Calculated properties

Formula  Space group  System  Theory  Difference in optical absorption threshold between polarizations [eV]  Absorption coefficient at 589 nm [per μm]  Maximum theoretical power conversion efficiency (PCE) of a solar absorber layer 500 nm thick [%]  High-frequency dielectric constant ε_∞ in the independent-particle approximation
CaAg2SiSe4  I222  gap: own, wavelength: 589, thickness: 500  r2SCAN with independent particles and r2SCANh's gap  0.19  0.22  5.7  6.56